Simulation summary

r2SCAN gives Ca₂Ru₃Ir₂B₄ (Fmmm) an average atomic basin volume of calcium from Bader analysis of 12.7 Å^3, an average atomic basin volume of ruthenium from Bader analysis of 17.7 Å^3, an average atomic basin volume of iridium from Bader analysis of 18.6 Å^3 and an average atomic basin volume of boron from Bader analysis of 9.0 Å^3.
r2SCAN gives YPd5Te (P4/mmm) a closest Pd–Te contact distance of 2.68 Å, a nearest-neighbour Pd–Pd distance of 2.89 Å and a closest Y–Pd contact distance of 2.89 Å.